First-principles data

| crystal | space group | method | remark | formation energy [eV per atom] |
|---|---|---|---|---|
| ordered Mg0.5Zn0.5S0.625Se0.375 | P3m1, #156 | DFT (LDA) | doubtful: it includes the strain energy of another functional's geometry | -1.07 |